Computed values

* orthorhombic Fe3 Ga1 N1 (Cmcm), +0.5% biaxial strain parallel to (001): PBEsol+DMFT electronic specific heat coefficient 100.75 mJ/(mol K²)
* tetragonal Ni2P (dinickel phosphide) (I4/mcm): PBEsol+DMFT electronic specific heat coefficient 4.938 mJ/(mol K²)
* monoclinic Al1 Co1 Mn2 Sc2 (C2/m): PBEsol+DMFT electronic specific heat coefficient 47.550 mJ/(mol K²)
* tetragonal Co1 N1 Ni2 Ti1 (P4/mmm), at the lattice parameters of CoPtNi2N: PBEsol+DMFT electronic specific heat coefficient 18.595 mJ/(mol K²)
* ZrNb2MoS8 (Pmm2): PBEsol+DMFT electronic specific heat coefficient 25.07 mJ/(mol K²)
* trigonal Al3 Fe2 (P-3m1): PBEsol+DMFT electronic specific heat coefficient 46.135 mJ/(mol K²)
* orthorhombic Ag1 Ni1 Y2 (Amm2): PBEsol+DMFT electronic specific heat coefficient 6.160 mJ/(mol K²)
* hexagonal Co1 Ni3 (P63/mmc), -1.2% biaxial strain parallel to (0001): PBEsol+DMFT electronic specific heat coefficient 87.68 mJ/(mol K²)